Simulation summary

formula, symmetry, system, method, remark, result
HgIn (01-12), R-3m, "top layer HgIn, then HgIn", r2SCAN, -, azimuthally averaged tensile surface stress 0.8 N/m
Sr6Sn2NSe, Fm-3m, -, r2SCAN+rVV10, -, bulk modulus B 40 GPa
ordered In0.5Ga0.5As0.75Sb0.25, Fmm2, -, HSE03, -, theoretical band gap 0.2 eV
Li2CrTiS4, P2/m, -, r2SCAN + SOC, -, magnetic polarization J (spin only) 0.18 T
K2Sn2O3, I213, -, HSEsol, -, formation enthalpy -1.5 eV per atom
Fm-3m NiSi2(111) on R-3c AlF3(10-11), -, -, r2SCAN+rVV10, -, shortest distance across the interface 1.80 Å; potential step due to the interface dipole -2.52 eV
Fe7O8, P-1, -, r2SCAN+U, -, average QTAIM charge of Fe 1.57 e; average QTAIM charge of O -1.37 e
Mg4Sb2O9, P-3c1, -, r2SCAN, -, mass-specific isochoric heat capacity at 298 K 0.560 J/g·K
Au2Cu2SnSb, I4mm, -, MACE-MPA-0 (machine-learned potential), -, c44 22.57 GPa; Poisson's ratio ν_H in the Hill approximation 0.376; longitudinal wave velocity of the polycrystalline aggregate 3.116 km/s; S-wave velocity of the polycrystalline material 1.388 km/s; Debye temperature (elastic) 174.6 K
ordered Ge0.25Si0.75, C2/m, -, MACE-MPA-0 (machine-learned potential), -, formation enthalpy 0.0 eV per atom
Ba2HfO4, I4/mmm, for T = 300 K, r2SCAN, -, median heat-carrier MFP 26 nm; median speed of heat-carrying phonons 2.7 km/s; median τ of heat-carrying phonons 8.5 ps
Nb3WAl2B2, P3m1, -, r2SCAN, -, formation enthalpy -0.4 eV per atom
ordered In0.25Al0.5Ga0.25As0.5Sb0.5, Pm, "+1.5% (010) biaxial strain, out-of-plane dimension fixed", PBEsol, -, lowest zone-center optical phonon frequency (negative if imaginary) 41.43 cm-1
YSc7, Immm, -, r2SCAN, -, Y-4d N(E_F) per eV per Y atom 0.92; Sc-3d N(E_F) per eV per Sc atom 0.74
ScPt(110)/CdSnP2(110) interface, -, -, r2SCAN+rVV10, this method failed a lab check: work of separation, interfacial work of separation 2.01 J/m²
ordered CsHgBrI1.5Cl0.5, Pm, +1.6% axial strain in the [001] direction, HSE06, doubtful: it relaxed to a cell whose proportions differ from the given one's by over 8%, theoretical band gap 3.3 eV